Computed values

| Crystal | Symmetry | Case | Functional | Mean width of the phonons, as a share of their frequency, at 300 K by the Boltzmann equation in r2SCAN+U, with one element's mass changed [%] | Share of the lattice thermal conductivity that is tunnelling between modes at 300 K by the Boltzmann equation in r2SCAN+U, with one element's mass changed [%] | Share of the heat-carrying phonons' scattering that is by four-phonon collisions at 300 K by the Boltzmann equation in r2SCAN+U, with one element's mass changed [%] | Free path beyond which half of the heat is carried at 300 K by the Boltzmann equation in r2SCAN+U, with one element's mass changed [nm] |
|---|---|---|---|---|---|---|---|
| Ag₂CuO₄Ru | P2/m | temperature: 300, mass of: Ru, mass: 54.9 | Boltzmann equation in r2SCAN+U, with Ru's mass set to 54.9 | 3.00 | 5.00 | 16.0 | 11.1 |